First-principles data

- Fe$_{3}$Lu$_{4}$O$_{12}$ in C2/m: r2SCAN meta-GGA volume of the conventional unit cell (Z = 2) 428.3 Å³
- NaGeVO$_{5}$ in C2/c: PBE+U conventional cell volume 387.2 Å³, number of formula units Z 4
- OsThH$_{6}$ in R$\bar{3}$m: MS-B86bl volume of the unit cell (hexagonal axes) 204.6 Å³, number of formula units Z 3, volume per atom 8.527 Å³
- Co$_{2}$MoW$_{2}$Ta in Fmm2: DFT (PBEsol) cell volume (Z = 4) 337.4 Å³
- InYTe$_{2}$ in R$\bar{3}$m: r2SCAN meta-GGA unit cell volume (hexagonal axes, 12 atoms) 409.3 Å³
- tungsten digermanide (WGe$_{2}$) in I4/mmm: r2SCAN meta-GGA cell volume V 90.36 Å³, number of atoms in the cell 6
- iodine monochloride (ICl) in P2$_{1}$/c: PET-OMATPES (a learned potential that was trained on r2SCAN), at its own relaxed structure and not DFT's unit-cell volume (16 atoms) 599.7 Å³
- Pt$_{8}$Zr in I4/mmm: GFN1-xTB (tight binding) unit cell volume (Z = 2) 324.2 Å³
- Pd$_{5}$Hf in Cmmm: mBEEF volume of the unit cell 183.4 Å³, number of atoms in the cell 12
- GeSi$_{2}$ in C2/c: DFT (PBE) cell volume (24 atoms) 516.3 Å³
- Cd$_{3}$HgSeTe$_{3}$ in P3m1: r2SCAN meta-GGA cell volume V 269.5 Å³, number of formula units Z 1
- NiMoP in Pnma: DFT (PBE) volume of the unit cell (Z = 4) 148.8 Å³